First-principles data

| compound | space group | case | functional | remark | net spin moment (charge 0) [μB] |
|---|---|---|---|---|---|
| monoclinic ZrO2 | P21/c | Ca on Zr's site next to Y on Zr's site | HSE06 | the host may rearrange around Ca_Zr–Y_Zr(0) | 1 |